## Cu2CdGeSe3S (Cm)
HSE06 results
computed Eg (direct): 1.05 eV

## Au6ZnAl2 (Fmmm)
r2SCAN results
ΔHf: -0.2 eV atom⁻¹

## monoclinic As3Bi4Te (Pm)
r2SCAN+rVV10 results
remark: metallic, and in good metals electrons carry most of the heat
B/G: 2.89
longitudinal wave velocity: 2.74 km/s
speed of sound (transverse waves): 1.34 km/s
Debye sound velocity vD: 1.50 km/s
characteristic Debye temperature Θ: 145 K
κL,min: 0.32 W/m·K

## monoclinic S3Sb2 (C2/m), P substitutional on S (PS), 4i site at (0.15, 0, 0.17)
r2SCAN+rVV10 with HSE06 band edges results
charge-state transition level (+1/-1) referenced to the VBM: 0.41 eV
charge-state transition level (+1/-1) under the CBM: 1.35 eV